First-principles data

- clinoenstatite-type magnesium metagermanate, (001)-oriented surface, film thickness 10.2 Å: HSE06@PBE E_vac − E_CBM 3.3 eV
- SnSi3 (space group Fmm2, orthorhombic), (010)-oriented surface, hydrogen-terminated film, 9.6 Å thick: DFT-r2SCAN E_vac − E_CBM 3.7 eV
- AlGaNP (space group R3m, rhombohedral), (11-20)-oriented surface, film thickness 10.3 Å: DFT (LDA) E_vac − E_CBM 4.4 eV
- TiSiC2 (space group P3m1, trigonal), (11-20)-oriented surface, film thickness 4.9 Å: DFT-PBE E_vac − E_CBM 3.8 eV
- hafnium titanate (space group I-4m2, tetragonal), (100)-oriented surface, film thickness 5.9 Å: DFT-PBE E_vac − E_CBM 4.1 eV
- alpha-copper indium diselenide, (110)-oriented surface, film thickness 8.2 Å: DFT-PBE E_vac − E_CBM 4.3 eV; vs lab value: CuInSe2 (I-42d): surface electron affinity 4.58 eV
- w-BN (space group P63mc), (11-20) surface, 3.8 Å film: HSE06@PBE E_vac − E_CBM 3.5 eV; vs lab value: BN (cubic, F-43m): surface electron affinity -0.3 eV
- Ga3InAl2Sb6 (space group Cm, monoclinic), (010)-oriented surface, film thickness 6.6 Å: DFT-r2SCAN E_vac − E_CBM 4.7 eV
- InScN2 (space group P4/mmm, tetragonal), (110)-oriented surface, film thickness 11.5 Å: r²SCAN+D3(BJ)-ATM E_vac − E_CBM 3.4 eV
- ferroelectric orthorhombic zirconium oxide, (100)-oriented surface, film thickness 5.3 Å: HSE06@PBE E_vac − E_CBM 2.9 eV; vs lab value: ZrO2 (phase not stated): surface electron affinity 2.5 eV
- Zr2SnS6, freestanding sheet: WC E_vac − E_CBM 6.0 eV
- BiSb7Te12 (space group R3m, rhombohedral), freestanding sheet, 2L: PBE+D3(BJ) E_vac − E_CBM 4.2 eV